Bi₂GePd₆ [No. 71] by DFT-r2SCAN → density of electronic states at εF 0.34 per eV per atom
Y3Ag2Zn [P4/mmm] by DFT-r2SCAN → density of electronic states at εF 0.63 per eV per atom
Rh3S4 [Fd-3m] by DFT-r2SCAN → density of electronic states at εF 0.34 per eV per atom
Ag₇Y₂ [No. 63] by DFT-r2SCAN → density of electronic states at εF 0.65 per eV per atom
Ag₂S₄SnY [No. 119] by DFT-r2SCAN → density of electronic states at εF 0.24 per eV per atom
Ba2Ga3Sn [Pmm2] by DFT-r2SCAN → density of electronic states at εF 0.41 per eV per atom
Br₈Hg₂V₃ [No. 12] by r2SCAN+U+rVV10 → density of electronic states at εF 0.33 per eV per atom
CuF₆Zn [No. 148] by DFT-r2SCAN → density of electronic states at εF 0.25 per eV per atom